Calculated properties

According to r2SCAN+U+rVV10, Fr3CoBr5 (I4/mcm) has a net magnetization of 0.098 T.

At the r2SCAN meta-GGA level, Y4ZnBi (F-43m) shows a net magnetization of 0.098 T and a spin polarization at the Fermi level of 59 %.